DFT results

According to HSE06, Ta2V3Mn [R-3m] has a volume of the unit cell (hexagonal axes) of 257.2 Å³, a number of atoms in the cell of 18 and a volume per atom of 14.29 Å³.
At the r2SCAN level, orthorhombic CuNa3O2 [Ibam] shows a volume of the unit cell (24 atoms) of 322.6 Å³.
At the r2SCAN level, orthorhombic AuBiO2 [Immm] shows a volume of the unit cell (16 atoms) of 286.1 Å³.
At the rSCAN level, cubic AlCu2 [Fm-3m] shows a volume of the unit cell (Z = 4) of 179.0 Å³.
According to r2SCAN, tetragonal AuCo2Zr3 [P4/mmm] has a volume of the unit cell of 106.0 Å³ and a number of atoms in the cell of 6.
At the r2SCAN+D3(BJ) level, HfZr4Se10 [C2/m] shows a volume of the unit cell of 764.0 Å³ and a number of formula units Z of 2.
According to MACE-MPA-0 (machine-learned potential), monoclinic AlInGaScO6 [Cm] has a volume of the unit cell (Z = 2) of 243.7 Å³ and a volume per atom of 12.18 Å³.
According to PBEsol, CaCu2 [I4/mmm] has a volume of the unit cell (6 atoms) of 105.0 Å³.
At the PBE level, orthorhombic FeKSi2O6 [Fdd2] shows a volume of the unit cell (80 atoms) of 1323 Å³.
At the PBE level, orthorhombic Sc2LuF9 [Cmmm] shows a volume of the unit cell (Z = 2) of 428.6 Å³ and a volume per atom of 17.86 Å³.
According to PBEsol, rhombohedral Sc2NS [R3m] has a volume of the unit cell (hexagonal axes) of 168.1 Å³ and a number of formula units Z of 3.
According to r2SCAN, trigonal Hg2SSe [P3m1] has a volume of the unit cell of 223.4 Å³ and a number of formula units Z of 2.
At the PBE+U level, monoclinic FeNa5Ge2O8 [C2] shows a volume of the unit cell (32 atoms) of 479.4 Å³ and a volume per atom of 14.98 Å³.
At the r2SCAN level, Mg6AgZn5 [Cmmm] shows a volume of the unit cell (Z = 2) of 419.5 Å³.
According to PET-MAD-S 1.6 (machine-learned potential), tetragonal Zn3Hg2S4Se [I-4m2] has a volume of the unit cell of 453.0 Å³ and a number of atoms in the cell of 20.
At the PBE level, tetragonal Ca2TeSe [P4/mmm] shows a volume of the unit cell of 118.8 Å³ and a number of atoms in the cell of 4.
According to LDA, Co2Ga2Sn [P-3m1] has a volume of the unit cell of 71.23 Å³ and a number of formula units Z of 1.
At the r2SCAN level, cubic ReMoKO6 [F-43m] shows a volume of the unit cell (Z = 4) of 451.1 Å³.
According to r2SCAN, monoclinic Sr3O5 [Cm] has a volume of the unit cell (Z = 2) of 240.8 Å³.
According to MEAM (force field), tetragonal FeMnCo2 [P4/mmm] has a volume of the unit cell of 46.08 Å³ and a number of formula units Z of 1.
According to r2SCAN, Mn2Pt3Ni2 [Cm] has a volume of the unit cell of 195.1 Å³ and a number of atoms in the cell of 14.
According to PBEsol, tetragonal Zr5Ta2 [I4/mmm] has a volume of the unit cell (14 atoms) of 292.7 Å³ and a volume per atom of 20.90 Å³.
At the r2SCAN+rVV10 level, orthorhombic Ga2Er15Si14 [Imm2] shows a volume of the unit cell of 1278 Å³ and a number of atoms in the cell of 62.
According to r2SCAN+D3(BJ), Sn2S3Se [C2/m] has a volume of the unit cell of 580.5 Å³, a number of formula units Z of 4 and a volume per atom of 24.19 Å³.